Q: What does SCAN give for Ti4Pt3NiGe4 (space group R3m)?
A: The unit-cell volume (hexagonal axes, Z = 3) is 595.5 Å³.

Task: estimate the r2SCAN meta-GGA result for calcium hydride (CaH2) (space group Fm-3m).
Answer: unit cell volume (12 atoms) 158.8 Å³